Computed values

formula  space group  functional  result
Mg2Pb3SnS6  P3m1  DFT (PBEsol)  unit cell volume (Z = 1) 271.1 Å³
Hf2Zr2N3  R3m  MACE-MPA-0 (machine-learned potential)  volume of the unit cell (hexagonal axes, 21 atoms) 285.6 Å³
Na2BaCaBr6  R3  r2SCAN+rVV10  volume of the conventional unit cell (hexagonal axes) 981.3 Å³; number of formula units Z 3
HfSiO4  P-6m2  r2SCAN+D3(BJ)-ATM  cell volume V 274.3 Å³; number of atoms in the cell 12
Sr6PS2Br3  C2/m  r2SCAN+rVV10  conventional cell volume 699.1 Å³; number of atoms in the cell 24
Mn3Pb  P63/mmc  PET-OMat-S (machine-learned potential)  volume of the conventional unit cell (8 atoms) 114.0 Å³
SOF2 (thionyl fluoride)  P21  HSE06+D3  volume of the unit cell 135.3 Å³; number of formula units Z 2; volume per atom 16.91 Å³
PdAu  Pmma  N12  volume of the conventional unit cell 64.23 Å³; number of atoms in the cell 4
SiO2 (silicon dioxide)  I4/mcm  r2SCAN meta-GGA  volume of the unit cell 154.9 Å³; number of formula units Z 4
HfWN2  P-6m2  DFT (PBE)  conventional cell volume 43.80 Å³; number of atoms in the cell 4; volume per atom 10.95 Å³
HgIn4As4Se  R3m  SevenNet-l3i5+D3(BJ) (machine-learned potential)  conventional cell volume (hexagonal axes, 30 atoms) 863.7 Å³
Cs2Na2PbTe4  P42/mcm  r2SCAN meta-GGA  volume of the conventional unit cell (18 atoms) 814.9 Å³
NaNO3  R3m  DFT (PBEsol)  unit cell volume (hexagonal axes) 181.7 Å³; number of atoms in the cell 15
Co3In2B2  Cmmm  DFT (PBEsol)  unit cell volume (Z = 2) 159.6 Å³
MoSTe  F-43m  CHGNet 0.3.0 (machine-learned potential)  unit cell volume 1075 Å³; number of atoms in the cell 48
MgSnO2(OH)2  C2/m  r2SCAN+rVV10  unit cell volume (Z = 2) 158.7 Å³; volume per atom 9.920 Å³
ZnSiSb2  P3m1  DFT-LDA  unit cell volume (4 atoms) 108.7 Å³
Ta2Rh2GaSb  I-42d  r2SCAN meta-GGA  conventional cell volume 444.2 Å³; number of formula units Z 4
Hf2Ni2P  Cmcm  r2SCAN meta-GGA  cell volume V 303.8 Å³; number of formula units Z 4; volume per atom 15.19 Å³
Cd4B6O13  I-43m  HSE06 hybrid DFT  conventional cell volume 474.3 Å³; number of formula units Z 2
Cu5Ge  R32  DFT (PBEsol)  cell volume V (hexagonal axes) 213.7 Å³; number of atoms in the cell 18
LaCuSb  P63/mmc  r2SCAN meta-GGA  unit cell volume 298.2 Å³; number of formula units Z 4; volume per atom 24.85 Å³
GeSi6C7  R3m  GFN1-xTB (tight binding)  unit cell volume (hexagonal axes) 479.5 Å³; number of atoms in the cell 42; volume per atom 11.42 Å³
MgAl2B6  P6/mmm  r2SCAN meta-GGA  unit cell volume (Z = 1) 77.94 Å³